First-principles data

Ca2PtO4 in Pbam by MACE-MPA-0+D3(BJ) (machine-learned potential) -> volume of the conventional unit cell 175.0 Å³, number of formula units Z 2
wurtzite indium arsenide by DFT (LDA) -> volume of the conventional unit cell 109.0 Å³, number of formula units Z 2